formula; space group; functional; mean interatomic distance between fluorine and its 6 nearest neighbouring atoms [Å]; mean interatomic distance between chlorine and its 6 nearest neighbouring atoms [Å]
Cs2RbKCl2F2; #10; r²SCAN; 3.195; 3.200